Simulation summary

| Formula | Symmetry | Case | Functional | Remark | Result | lab value |
|---|---|---|---|---|---|---|
| orthorhombic NaCe2N3 | #71 | - | r2SCAN meta-GGA | - | electron band mass 18.00 m_e | - |
| Zr5Si3 on Si(001), with segregated Sn | - | - | r2SCAN meta-GGA | - | interfacial energy γ 0.92 J m-2 | - |
| orthorhombic Cu2ZrF8 | #23 | - | r2SCAN meta-GGA | - | B/G 1.54; longitudinal sound velocity 4.02 km/s; S-wave velocity V_S 2.37 km/s; mean acoustic wave velocity 2.62 km/s; T_D 336 K; minimum lattice thermal conductivity 0.90 W/m-K | - |
| trigonal Ge5Si2C | #156 | -1.5% [11-20] uniaxial strain | SevenNet-0 (machine-learned potential) | - | E(ε) − E(0) 0.713 meV per atom; uniaxial stress (tension positive) -0.781 GPa | - |
| Cs2PbCl6 (111) contacted by ThNi2 (0001) | - | - | r2SCAN+rVV10 with HSE06 band edges | this method failed a lab check: a barrier's change between two metals on one substrate | barrier height Φ_Bn -0.52 eV; barrier height Φ_Bp 2.94 eV | - |
| hexagonal Sr3Si2C12 | #187 | - | r2SCAN meta-GGA | - | mean atomic volume 13.5 Å3/atom | - |
| tetragonal copper magnesium tin selenide | #111 | - | r2SCAN meta-GGA | - | average atomic basin volume of copper from Bader analysis 15.6 Å^3; average atomic basin volume of magnesium from Bader analysis 6.8 Å^3; average atomic basin volume of tin from Bader analysis 22.2 Å^3; average atomic basin volume of selenium from Bader analysis 32.9 Å^3 | - |
| HfPtNi2 | P4/mmm | - | SevenNet-0 (machine-learned potential) | - | lowest optical phonon frequency at Γ (imaginary shown as negative) 81.34 cm⁻¹ | - |
| trigonal NaPbScF6 | #163 | - | r2SCAN meta-GGA | - | nearest-neighbour Sc–F distance 2.02 Å; nearest-neighbour Na–F distance 2.27 Å; nearest-neighbour Pb–F distance 2.48 Å | - |
| ZnRh2In | Fm-3m | - | vdW-DF-cx | - | lowest optical phonon frequency at Γ (imaginary shown as negative) 169.0 cm⁻¹ | - |
| trigonal manganic fluoride | #150 | - | r2SCAN+U | - | hull distance 19 meV per atom; density ρ 3.95 g/cm³ | MnF3 (triclinic, distorted rhombohedral, P-1): density 3.66 g/cm³ (powder, X-ray diffraction) |
| trigonal RbLiPdCl6 | #149 | - | r2SCAN+rVV10 shifted to the HSE06 gap | - | n_o(589 nm) 2.16; refractive index n_c at 589 nm 2.06 | - |
| triclinic Hg2Co3O8 | #2 | - | r2SCAN+U | - | θ_CW -5.0 K | - |
| chalcopyrite zinc silicon diphosphide | #122 | (001) biaxial strain, ε_∥ = +1.5%, ε_⊥ = 0 | HSE06 hybrid DFT | - | calculated band-gap energy 1.97 eV | unstrained ZnSiP2 (chalcopyrite, I-42d): band gap 2.1 eV |
| orthorhombic Pb5Si3 | #38 | - | DFT (PBEsol) | - | electronic DOS in a window of about ±0.2 eV centered on the Fermi energy 0.438 states/eV per atom | - |
| CsMgPdF6 | Imma | - | r2SCAN meta-GGA | - | zz component of the Cs electric-field-gradient tensor in its principal axis system -3.98 ×10²¹ V/m²; electric field gradient asymmetry η at the cesium nucleus 0.19; abs(C_Q) for Cs 0.330 MHz; highest ν_NQR(Cs) 0.071 MHz; zz component of the Mg electric-field-gradient tensor in its principal axis system -2.18 ×10²¹ V/m²; electric field gradient asymmetry η at the magnesium nucleus 0.09 | - |